DFT results

formula; symmetry; method; result
fcc Li; -; DFT-LDA; unit cell volume (4 atoms) 76.84 Å³
ScGaAl2N4; No. 10; DFT-LDA; "unit cell volume (8 atoms) 72.35 Å³; volume per atom 9.044 Å³"
RePt8; No. 139; r2SCAN+SOC; unit cell volume (18 atoms) 273.4 Å³
CdZnTe2; P-4m2; AM05; "unit cell volume (4 atoms) 128.6 Å³; volume per atom 32.15 Å³"
Re3SnAs6; No. 166; r2SCAN+rVV10; unit cell volume (hexagonal axes, Z = 6) 1041 Å³
Hf3Co2Cu3; No. 189; GGA-PBEsol; "unit cell volume 119.0 Å³; number of atoms in the cell 8; volume per atom 14.88 Å³"
D019 Zr3Al; -; r2SCAN meta-GGA; unit cell volume (8 atoms) 168.6 Å³
Ga2AlAs3; C222; GFN1-xTB (tight binding); unit cell volume (24 atoms) 556.9 Å³
ScAlN2; No. 166; PET-OMat-S+D3(BJ) (machine-learned potential); "unit cell volume (hexagonal axes) 116.7 Å³; number of formula units Z 3"
Ba3Os2RuRh3P6; F222; r2SCAN+SOC; "unit cell volume 1201 Å³; number of formula units Z 4"
NiAs-type AlP; No. 194; GFN1-xTB (tight binding); "unit cell volume (4 atoms) 70.21 Å³; volume per atom 17.55 Å³"
MgHg4Se3Te2; No. 160; PET-MAD-S 1.6 (machine-learned potential); unit cell volume (hexagonal axes, 30 atoms) 943.1 Å³
LuAg2FeO4; No. 12; GGA-PBE; "unit cell volume 227.9 Å³; number of formula units Z 2"
NiSc7Br12; No. 148; r2SCAN meta-GGA; unit cell volume (hexagonal axes, 60 atoms) 1600 Å³
Pd4Au2Bi3; No. 12; r2SCAN meta-GGA; "unit cell volume 364.0 Å³; number of formula units Z 2"
ZrSnO3; No. 148; r2SCAN meta-GGA; "unit cell volume (hexagonal axes) 547.2 Å³; number of atoms in the cell 30"
RuBeP; No. 216; r2SCAN meta-GGA; "unit cell volume 157.6 Å³; number of atoms in the cell 12"
Ba2ScO3I; No. 129; HSE06+D3; unit cell volume (14 atoms) 284.2 Å³
InAl3N3As; No. 6; SevenNet-0 (machine-learned potential); "unit cell volume 115.6 Å³; number of formula units Z 1; volume per atom 14.44 Å³"
AgGa5Se8; No. 111; r2SCAN+rVV10; "unit cell volume (Z = 1) 342.4 Å³; volume per atom 24.46 Å³"
rutile VO2; -; GGA-PBE; "unit cell volume 59.85 Å³; number of formula units Z 2; volume per atom 9.976 Å³"
ZnMnSi2O6; No. 15; r2SCAN meta-GGA; "unit cell volume 442.8 Å³; number of formula units Z 4"
Ca3Al2Si2; No. 71; r2SCAN meta-GGA; unit cell volume (Z = 2) 342.7 Å³
CoFeO3; R-3; r2SCAN+rVV10; unit cell volume (hexagonal axes, 30 atoms) 276.9 Å³